Simulation summary

Within r²SCAN+rVV10, bismuth ruthenium tantalum oxide (BiRuTaO7) in C2 is found to have a maximum on-site magnetic moment of 1.29 Bohr magnetons, a saturation magnetisation μ_0M_s of 0.00 T and an absolute DOS spin polarization at EF of 0.00 %.
Within HISS, sodium nickel chloride (Na2NiCl5) in I4mm (remark: doubtful: it relaxed to a cell whose proportions differ from the given one's by over 8%) is found to have a mean atomic volume of 28.4 Å3/atom.
V(CO3)2 in C2/c was studied in r²SCAN+U, where its effective density of states for holes at room temperature equals 1.2e+20 cm⁻³, its separation of the two highest valence bands in the VBM spin channel equals 0.00 eV and its separation of the valence-band edges of the two spin channels equals 0.76 eV.
intermetallic Zr2ZnGa3 in R-3m was studied in r2SCAN, where its EFG tensor eigenvalue Vzz for Zr equals -1.45 ×10²¹ V/m², its η of the EFG at Zr equals 0.00, its Zr NQCC (absolute value) equals 6.18 MHz, its highest Zr NQR frequency equals 1.86 MHz, its EFG tensor eigenvalue Vzz for Zn equals 2.70 ×10²¹ V/m² and its η of the EFG at Zn equals 0.00.